DFT results

[PBEsol+DMFT] Ir2PdGa in P4/mmm, on the lattice of Ir2NiGa: γ_el = 5.552 mJ/(mol K²)